Computed values

DFT (r2SCAN) predicts that Y2Mg (Cmcm) has a cell volume V (12 atoms) of 353.6 Å³.